NbMoMgC (niobium molybdenum magnesium carbide) (P-3m1, #164) by PBEsol+DMFT → Sommerfeld coefficient 8.028 mJ/(mol K²)
Au2NiSn intermetallic (R3m, #160), [1-100]–[0001] shear strain: +5.4% by PBEsol+DMFT → Sommerfeld coefficient 7.144 mJ/(mol K²)
Ca2Fe2N3 (calcium iron nitride) (C2/m, #12), uniaxial [010] strain of -0.8% by PBEsol+DMFT → Sommerfeld coefficient 24.836 mJ/(mol K²)
ZrNi2Si2 (zirconium nickel silicide) (I4/mmm, #139), [100]–[001] shear strain: +6.75% by PBEsol+DMFT → Sommerfeld coefficient 6.535 mJ/(mol K²)
Nb4TiC3 (niobium titanium carbide) (P63/mmc, #194), pressure: 4 GPa by PBEsol+DMFT → Sommerfeld coefficient 17.688 mJ/(mol K²)
Ta4Mo (R-3m), (0001) surface, 14.1 Å film by PBEsol+DMFT → Sommerfeld coefficient 15.645 mJ/(mol K²)
Ru2Co2Al7 intermetallic (C2/m, #12) by PBEsol+DMFT → Sommerfeld coefficient 19.45 mJ/(mol K²)
MgTaRu2 intermetallic (Fm-3m, #225), (110)-oriented surface, 6.6-Å-thick slab by PBEsol+DMFT → Sommerfeld coefficient 7.648 mJ/(mol K²)
MnNi5Ga6 intermetallic (Immm, #71) by PBEsol+DMFT (remark: not the ground state) → Sommerfeld coefficient 42.49 mJ/(mol K²)
Zn2SbTi3O8 (R-3m), -1% biaxial strain in the (10-10) plane by PBEsol+DMFT → Sommerfeld coefficient 22.86 mJ/(mol K²)
Nb4NiP (niobium nickel phosphide) (P4/mcc, #124), (101)-oriented surface, 3.8-Å-thick slab by PBEsol+DMFT → Sommerfeld coefficient 16.734 mJ/(mol K²)
Ge1 Mn2 Si1 Y1, (100)-oriented slab, thickness of about 8 Å, with substitution of the outermost Mn by Re by PBEsol+DMFT → Sommerfeld coefficient 13.565 mJ/(mol K²)
ScZrRuFe intermetallic (F-43m, #216), (110)-oriented surface, 8.9-Å-thick slab by PBEsol+DMFT → Sommerfeld coefficient 32.444 mJ/(mol K²)
RhCo2Ni8 intermetallic (C2/m, #12) by PBEsol+DMFT → Sommerfeld coefficient 185.8 mJ/(mol K²)
IrRh2Pt (I-4m2) by PBEsol+DMFT → Sommerfeld coefficient 13.144 mJ/(mol K²)
CoAgAl5 (Cm) by PBEsol+DMFT → Sommerfeld coefficient 13.517 mJ/(mol K²)